Simulation summary

crystal; space group; functional; result
Y7BCl12; R-3; r²SCAN+rVV10; "E_hull 6 meV atom⁻¹; cohesive energy 4.90 eV/atom; total density of states (TDOS) at E_F 0.27 per eV per atom; γ_band 12.6 mJ/(mol K²); density 3.49 g cm⁻³"
ZnPt5Mg4; P4/mmm; r2SCAN meta-GGA; "E_hull 3 meV atom⁻¹; cohesive energy 4.53 eV/atom; total density of states (TDOS) at E_F 0.20 per eV per atom; γ_band 4.6 mJ/(mol K²); density 12.45 g cm⁻³; spin-orbit-corrected formation energy per atom -0.819 eV/atom"
HgYb; Pm-3m; r2SCAN meta-GGA; "E_hull 0.0 meV atom⁻¹; cohesive energy 1.89 eV/atom; total density of states (TDOS) at E_F 0.94 per eV per atom; γ_band 4.42 mJ/(mol K²); density 12.25 g cm⁻³; spin-orbit-corrected formation energy per atom -0.720 eV/atom"
Ce2TcNi3Si4; P-4m2; r2SCAN meta-GGA; "E_hull 0.0 meV atom⁻¹; cohesive energy 5.48 eV/atom; total density of states (TDOS) at E_F 0.50 per eV per atom; γ_band 11.8 mJ/(mol K²); density 7.02 g cm⁻³"